{"compound": "Si20Y11.2K5Ca2.3O61.5 glass", "method": "r2SCAN+rVV10", "remark": "a learned potential made the glass", "density [g/cm³]": 3.272, "Young's modulus [GPa]": 69.995, "mean coordination of the cations": 5.306, "mean bond length [Å]": 2.170, "formation energy [eV/atom]": -3.237}
{"compound": "Ba6SnSiO2", "space_group": "P4/mmm, no. 123", "method": "r2SCAN", "density [g/cm³]": 5.246, "mean distance to the nearest neighbour [Å]": 2.928, "lattice constant a [Å]": 7.660, "lattice constant c [Å]": 5.410, "mean distance from the Ba site to its 2 nearest neighbours [Å]": 2.707}
{"compound": "YFe4Ge2", "space_group": "P42/mnm", "method": "r2SCAN", "density [g/cm³]": 7.14}
{"compound": "Mg2ZnS3", "space_group": "Cc, no. 9", "method": "r2SCAN", "density [g/cm³]": 2.69, "energy above competing phases [meV/atom]": 31, "cohesive energy [eV/atom]": 3.71}